DFT results

1. FeSnSe2O6 in P1: r²SCAN+U+rVV10 unit cell volume (20 atoms) 371.0 Å³
2. Heusler Fe2MnSi: OFR2 cell volume V 169.8 Å³, number of formula units Z 4
3. tetragonal Fe2As: DFT (PBE) unit-cell volume 76.86 Å³, number of atoms in the cell 6, volume per atom 12.81 Å³
4. In2Al3As3Sb2 in I-4m2: PET-OMat-S+D3(BJ) (machine-learned potential) cell volume V 550.8 Å³, number of formula units Z 2, volume per atom 27.54 Å³
5. ordered inverse spinel Mg2VO4 in P4_122: r2SCAN meta-GGA unit-cell volume (Z = 4) 294.6 Å³
6. cubic Y2O3 in Ia-3: DFT (PBEsol) unit-cell volume (80 atoms) 1172 Å³
7. Sc5Ga3 in P63/mcm: DFT (PBE) unit-cell volume 338.7 Å³, number of atoms in the cell 16, volume per atom 21.17 Å³
8. SiTe in R3m: r2SCAN meta-GGA unit-cell volume (hexagonal axes, Z = 3) 152.6 Å³